First-principles data

YCu2O4 (space group I41/a), (101) surface, ending in O over O and 3 Cu, from the bulk band edges
functional: r²SCAN
surface ionization energy: 6.82 eV

Tl$_{2}$Sn$_{2}$TeS$_{4}$ (space group C2/c), (110)-oriented surface
functional: r2SCAN+rVV10
surface ionization energy: 5.65 eV

BaSiSb$_{2}$ (space group I$\bar{4}$2d), (110)-oriented surface
functional: r2SCAN+rVV10
surface ionization energy: 3.74 eV

cobalt phosphoselenide (CoPSe) (space group P2$_{1}$/c), (100)-oriented surface, 16.6 Å thick layer
functional: LDA
surface ionization energy: 5.18 eV

Tl$_{2}$HgBr$_{4}$ (space group C2/m), (001)-oriented surface, 7.7 Å thick layer
functional: AM05
surface ionization energy: 5.59 eV

PbTi$_{2}$O$_{6}$ (space group C2/m), (010)-oriented surface, top layer PbTi$_{2}$O$_{6}$, then PbTi$_{2}$O$_{6}$, from the bulk band edges
functional: HSE06
surface ionization energy: 7.85 eV

zinc tetrafluoroborate (Zn(BF$_{4}$)$_{2}$) (space group C2/c), (100)-oriented surface, top layer F, then F and BF, from the bulk band edges
functional: r2SCAN+rVV10
surface ionization energy: 10.41 eV

ordered ZnSe$_{0.5}$S$_{0.5}$ (space group P$\bar{4}$m2), (001)-oriented surface, top layer a half-occupied layer of Zn, then Se, from the bulk band edges
functional: HSE06
surface ionization energy: 6.00 eV

SrH2S2, sheet, two layers, parallel, H over S
functional: HSE12s
ionization energy: 6.01 eV

RbCu$_{2}$PaS$_{4}$ (space group C2/m), (001)-oriented surface
functional: r²SCAN
surface ionization energy: 2.85 eV

Sn$_{3}$S$_{4}$Se$_{2}$, freestanding sheet, biaxially strained in plane by +1.5%
functional: GGA-PBEsol
ionization energy: 6.28 eV

wolframite-type ScTaO4 (space group P2/c), (010) surface
functional: r²SCAN
surface ionization energy: 7.29 eV

Ag$_{3}$InGa$_{2}$Se$_{6}$ (space group I$\bar{4}$), (110)-oriented surface, top layer Se, then Ag$_{3}$Ga$_{3}$Se$_{4}$, from the bulk band edges
functional: r2SCAN+rVV10
surface ionization energy: 5.68 eV

Sr6Se5S (space group C2/m), (131) surface, ending in Sr6Se5S over Sr6Se5S, from the bulk band edges
functional: HSE06
surface ionization energy: 5.07 eV

sodium bifluoride (NaHF$_{2}$) (space group Pnnm), (001)-oriented surface, 10.3 Å thick layer
functional: LDA
surface ionization energy: 8.32 eV

SnZrBr$_{6}$ (space group R$\bar{3}$), (11$\bar{2}$0)-oriented surface, 6.8 Å thick layer
functional: HISS
surface ionization energy: 7.63 eV